Computed values

- BiCa₂BaAs (P4mm): r2SCAN+rVV10 energy above the convex hull 101 meV per atom, cohesive energy E_c 3.63 eV per atom, ρ 4.17 g/cm^3, formation energy with SOC -1.160 eV per atom
- BaCoO2 (P3121): r2SCAN+U mean Bader basin volume V_Bader of Ba 24.7 Å³, mean Bader basin volume V_Bader of Co 11.9 Å³, mean Bader basin volume V_Bader of O 15.4 Å³
- Al4SiO8 (P21/c): DFT (r2SCAN) modulus of rigidity 171 GPa, modulus of elasticity in tension 420 GPa
- MgGa2S4 (C2/c): r2SCAN shifted to the HSE06 gap RI at 589 nm (along b) 2.35, index of refraction at 589 nm for light polarized 32° from the c-axis 2.36, n (λ = 589 nm, E at 50° to a) 2.42
- Zn₂AgTi (Fm3̄m): HSE12 density of states N(E) averaged over approximately E_F ± 0.2 eV 0.460 states/eV per atom, average v_F 4.724 10⁵ m/s, Hill shear modulus 41.86 GPa, modulus of elasticity (Hill average) 111.6 GPa, elastic constant C11 139.3 GPa, elastic constant C12 97.57 GPa
- C14H14Cl2CuN2 (P-1): hybrid DFT (HSE06) calculated smallest direct gap 2.42 eV
- Mg₃As₂ (R3̄c): DFT (r2SCAN) zz component of the Mg electric-field-gradient tensor in its principal axis system 1.62 ×10²¹ V/m², asymmetry parameter of the electric field gradient at Mg 0.12, magnitude of the Mg quadrupole coupling constant 7.81 MHz, maximum magnesium nuclear quadrupole resonance (NQR) frequency 2.33 MHz, zz component of the As electric-field-gradient tensor in its principal axis system -1.01 ×10²¹ V/m², asymmetry parameter of the electric field gradient at As 0.00
- Zn₄CuPt₁₅ (P4/mmm): DFT (r2SCAN) mean imaginary dielectric constant ε₂ due to interband transitions at wavelengths of 800 to 2500 nm 46